First-principles data

At the r2SCAN level, FeZrScSi$_2$ [C2/m, #12] shows a single-crystal elastic constant C46 of 2.3 GPa. At the r2SCAN level, Zn$_4$Au$_3$Cu$_2$ [C2/m, #12] shows a single-crystal elastic constant C44 of 58.6 GPa, a single-crystal elastic constant C55 of 28.0 GPa, a single-crystal elastic constant C66 of 50.8 GPa, a single-crystal elastic constant C15 of 7.8 GPa, a single-crystal elastic constant C25 of 1.1 GPa and a single-crystal elastic constant C35 of -13.2 GPa.